Simulation summary

Ga2Se3TeZn in No. 1 by r2SCAN + SOC -> intrinsic thermopower at 900 K -498 μV/K
CrH6Li3 in No. 167 by DFT (r2SCAN) -> average partial charge on lithium by Bader partitioning 0.89 e, average partial charge on chromium by Bader partitioning 1.25 e, average partial charge on hydrogen by Bader partitioning -0.65 e